formula & symmetry & method & plasma frequency [eV] & Fermi velocity v_F (rms) [×10⁵ m/s] & interconnect figure of merit ρλ [×10⁻¹⁶ Ω m²] & minimum unscreened plasma frequency [eV] & largest principal value of ω_p [eV] & resistivity scaling figure of merit ρλ for the best axis [×10⁻¹⁶ Ω m²] \\
\hline
Mn5Mo2SiB2 & No. 127 & r2SCAN & 2.46 & 1.96 & 17.4 & 2.20 & 2.91 & 12.4 \\
MgMnAu6 & C2/m & r2SCAN & 5.83 & 8.51 & 13.1 & 5.27 & 6.44 & 10.8 \\
BiZn5La6 & No. 65 & r2SCAN & 2.27 & 2.87 & 32.1 & 2.22 & 2.33 & 27.3 \\
InZn8Mg3 & No. 156 & r2SCAN & 6.04 & 9.30 & 13.1 & 5.96 & 6.08 & 12.8 \\
SnIn3Y2Te6 & No. 12 & r2SCAN+rVV10 & 2.02 & 4.12 & 54.8 & 1.69 & 2.31 & 45.3 \\
La6Rh3Zn & P21/m & r2SCAN & 1.72 & 2.03 & 37.0 & 1.34 & 1.99 & 29.4 \\
Ca8Rh2Ge & Cm & r2SCAN & 2.01 & 2.62 & 34.9 & 1.65 & 2.42 & 25.6 \\
GaCr3N & No. 11 & r2SCAN & 1.20 & 1.93 & 70.0 & 0.99 & 1.31 & 60.6 \\
WNbB2 & No. 38 & r2SCAN & 6.22 & 6.63 & 9.17 & 5.50 & 6.63 & 8.21 \\
PrAs (praseodymium monoarsenide) & No. 123 & r2SCAN+rVV10 & 3.82 & 7.18 & 25.8 & 2.56 & 5.53 & 13.2 \\
PtPd2Ru & No. 99 & r2SCAN & 5.85 & 4.08 & 6.71 & 4.93 & 6.26 & 5.73 \\
V4Si2CN & No. 164 & r2SCAN & 3.97 & 3.20 & 11.4 & 2.64 & 4.49 & 9.04 \\
AuPt8 & No. 71 & r2SCAN & 6.91 & 4.46 & 5.38 & 6.53 & 7.47 & 4.51 \\
Ni5SiTe2 & No. 139 & r2SCAN+rVV10 & 3.41 & 3.74 & 17.7 & 1.31 & 4.07 & 12.7 \\
AlV3 & No. 123 & r2SCAN & 2.73 & 2.88 & 20.0 & 1.45 & 3.18 & 14.7 \\
CaAu2Si2 & P4/nmm & r2SCAN & 5.35 & 8.14 & 14.6 & 4.75 & 5.63 & 13.2 \\